First-principles data

[r2SCAN] CaB2C2 [I4/mcm], neutral Ca vacancy, Ca-rich: defect formation energy = 5.46 eV
[PET-OMat-S (machine-learned potential)] BaMoSbO6 [P-31c]: modulus of rigidity (Hill average) = 32.58 GPa, VRH-averaged elastic modulus E = 86.64 GPa, elastic tensor component C11 = 174.3 GPa, elastic tensor component C12 = 105.6 GPa, elastic tensor component C13 = 42.71 GPa, elastic tensor component C33 = 96.93 GPa
[r2SCAN] Sr7CoRh2 [Cmc2_1]: largest site-resolved magnetic moment = 2.06 Bohr magnetons, magnetisation μ0M = 0.00 T, unsigned degree of spin polarisation at EF = 0.00 %, energetic preference for ferromagnetism over the lowest-lying alternative ordering = -12 meV per magnetic atom
[r2SCAN] chalcopyrite MgSiP2 [I-42d], under uniaxial strain of +1% in the [100] direction: lowest zone-center optical phonon frequency (negative if imaginary) = 134.0 1/cm, direction-averaged lattice contribution to the thermal conductivity at 300 K = 25.94 W m-1 K-1, basal-plane (⊥ c) lattice thermal conductivity at T = 300 K = 26.29 W m-1 K-1, lattice thermal conductivity in the c direction at 300 K = 25.25 W m-1 K-1, orientation-averaged phonon thermal conductivity at 300 K for isotopically pure material = 26.55 W m-1 K-1
[r2SCAN+D4] SbTeBr (102) [Pnma]: surface energy per unit area = 0.22 J m-2
[r2SCAN+rVV10] Cs2Ga2As2O [C2/m]: b-axis electron effective mass = 0.13 m₀, electron mass 7° off the a-axis = 0.57 m₀, effective electron mass at 7° to the ab-plane normal = 5.2 m₀
[r2SCAN+rVV10] Sr2GeS4 [P2_1/m]: percent expansion of the a axis for 1% volume expansion = 0.33, Δb/b (%) per 1% ΔV/V = 0.39, Δc/c (%) per 1% ΔV/V = 0.26
[r2SCAN+rVV10] Cs3LiU2Te6 [C2/m]: charge-current spin polarization Pj = 100 %